r2SCAN with spin–orbit coupling gives half-Heusler HfIrSb [F-43m] a thermoelectric power of the undoped crystal at 600 K with density-of-states scattering of -886 μV K⁻¹ and a thermoelectric power of the undoped crystal at 900 K with density-of-states scattering of -575 μV K⁻¹.
r2SCAN with spin–orbit coupling gives NiAs-type MgTe [P6<sub>3</sub>/mmc] (remark: The undoped crystal's own electrons and holes change the coefficient by 10 μV/K or more up to 10¹⁸ per cm³ at 900 K, and the second set's often at heavier doping and lower temperature too. Those values hang on the gap, and on giving electrons and holes the same relaxation time. r2SCAN usually makes a gap too narrow. HSE06 gives these bands a gap of 1.24 eV) a thermoelectric power of the undoped crystal at 600 K with density-of-states scattering of -856 μV K⁻¹ and a thermoelectric power of the undoped crystal at 900 K with density-of-states scattering of -622 μV K⁻¹.
r2SCAN with spin–orbit coupling predicts that Cu<sub>3</sub>NbTe<sub>3</sub>Se [R3m] (remark: The undoped crystal's own electrons and holes change the coefficient by 10 μV/K or more up to 10¹⁸ per cm³ at 900 K, and the second set's often at heavier doping and lower temperature too. Those values hang on the gap, and on giving electrons and holes the same relaxation time. r2SCAN usually makes a gap too narrow. HSE06 gives these bands a gap of 1.40 eV) has a thermoelectric power of the undoped crystal at 600 K with density-of-states scattering of 785 μV K⁻¹ and a thermoelectric power of the undoped crystal at 900 K with density-of-states scattering of 516 μV K⁻¹.
r2SCAN with spin–orbit coupling predicts that Al2SiSe [I-42d] has a thermoelectric power of the undoped crystal at 900 K with density-of-states scattering of -747 μV K⁻¹.